First-principles data

TaRh$_{2}$B$_{4}$ [Immm] by r2SCAN-L -> unit cell volume 134.0 Å³, number of formula units Z 2, volume per atom 9.568 Å³